r2SCAN gives SrLaY₂Fe in P4/mmm, #123 a formation energy per atom of 0.19 eV per atom.

HSE06+SOC gives electrons in AlTaO4 in Pbcn a thermoelectric power (TEP) at 600 K with doping of 1e+18 per cubic centimetre of -684 μV/K, a thermoelectric power (TEP) at 600 K with doping of 1e+19 per cubic centimetre of -486 μV/K, a thermoelectric power (TEP) at 600 K with doping of 1e+20 per cubic centimetre of -290 μV/K and a thermoelectric power (TEP) at 600 K with doping of 1e+21 per cubic centimetre of -106 μV/K.

r2SCAN gives the (0001) surface of ScAuSi in P6̄m2, #187 a surface energy γ of 1.40 J/m².

r2SCAN+rVV10 gives C₆H₆CdN₄ in P1̄, #2 an energy above hull (E_hull) of 231 meV atom⁻¹, an atomisation energy per atom of 4.71 eV per atom and a mass density of 2.01 g/cm3.